First-principles data

We ran r²SCAN on CrVB [Cmcm] and found that its cell volume V is 122.4 Å³ and its number of formula units Z is 4.
We ran EAM (force field) on Ni3Fe [P63/mmc] and found that its cell volume V is 83.38 Å³ and its number of formula units Z is 2.
We ran r²SCAN on Ni$_{4}$Pt$_{2}$FePd [Pmmm] (remark: doubtful) and found that its cell volume V is 101.1 Å³, its number of formula units Z is 1 and its volume per atom is 12.64 Å³.
When C$_{15}$H$_{10}$Se$_{2}$ [P$\bar{1}$] is calculated with r²SCAN+D3(BJ), the cell volume V (Z = 2) is 590.6 Å³.
We ran HSE on ordered Ta$_{0.5}$Nb$_{0.5}$ [Pmm2] and found that its cell volume V is 143.8 Å³ and its number of atoms in the cell is 8.
When TiS [P63/mmc] is calculated with GGA-PBEsol, the cell volume V is 57.07 Å³ and the number of atoms in the cell is 4.
When Zn$_{3}$PtIr$_{2}$La$_{3}$ [P$\bar{6}$2m] is calculated with r²SCAN, the cell volume V is 189.6 Å³ and the number of atoms in the cell is 9.
We ran r²SCAN on Sc$_{2}$PbS$_{4}$ [Pnma] and found that its cell volume V is 607.3 Å³ and its number of atoms in the cell is 28.